DFT results

According to r2SCAN+D3(BJ), a two-dimensional (2D) nanosheet of ScSbSeTe$_{2}$ (C2/m) (2L) has a reciprocal of the direction-averaged inverse hole effective mass of 3.954 m0.